Simulation summary

crystal; symmetry; case; theory; remark; result
BaMn(CO3)2; R-3, rhombohedral; -; r²SCAN+U; -; net magnetization 0.00 μ_B/atom
cubic Rb3AuO(110)/cubic InAs(110); -; -; r²SCAN+rVV10; -; "W_sep 0.31 J m⁻²; shortest interatomic distance across the interface 3.47 Å; dipole-induced potential shift at the interface -2.65 eV"
Ca4Bi2O; I4/mmm, tetragonal; point defect Ca_i; a hydrogen-like model (on r²SCAN+rVV10's band mass); a hydrogen-like estimate; "DD-RSH-CAM donor ionization energy 0.01 eV; DD-RSH-CAM depth of the defect's deepest level from the nearer band edge 0.02 eV"
La3Co2Cu4; C2/m, monoclinic; -; r2SCAN; -; "nearest-neighbour bond length d(Co–Cu) 2.39 Å; nearest-neighbour bond length d(La–Co) 3.05 Å; nearest-neighbour bond length d(La–Cu) 3.07 Å"